First-principles data

crystal, symmetry, functional, threshold energy for direct absorption of 1 per micrometer [eV], calculated absorption onset energy minus bandgap [eV], threshold energy for direct absorption of 10 per micrometer [eV], direct-transition absorption coefficient α(589 nm) [per μm], theoretical maximum power conversion efficiency of a 0.5 μm thick solar cell from direct absorption [%]
orthoferrite YbFeO3, Pnma, r²SCAN+U shifted to the HSE06 gap, 3.66, 0.00, 3.72, 0.00, 0.7